Calculated properties

Q: What does DFT (r2SCAN) give for orthorhombic CdAsP (I2_12_12_1)?
A: The unit cell volume is 286.4 Å³ and the number of formula units Z is 4.

Task: estimate the DFT (r2SCAN) result for Na2CaTa2O7 (I4/mmm).
Answer: unit cell volume 314.4 Å³ and number of formula units Z 2

Q: What does DFT (PBE) give for tetragonal CoCu (P4/nmm)?
A: The cell volume V is 45.89 Å³, the number of atoms in the cell is 4 and the volume per atom is 11.47 Å³.

Q: What does PET-OMat-S (machine-learned potential) give for monoclinic IrSbP (P2_1/c)?
A: The cell volume (Z = 4) is 227.6 Å³.